Calculated properties

ordered Zr₀.₂₅Ti₀.₇₅C in Pm-3m; WC (remark: doubtful: it includes the strain energy of another functional's geometry); alloy formation enthalpy from the Fm-3m parent compounds ZrC and TiC: 81.13 meV atom⁻¹